Computed values

[DFT (r2SCAN)] orthorhombic CrFePtNi in Pmm2, #25: net moment = 0.02 μB/formula unit
[r²SCAN+U] monoclinic NiMn(TeO3)2 in P21/c, #14: net moment = 0.00 μB/formula unit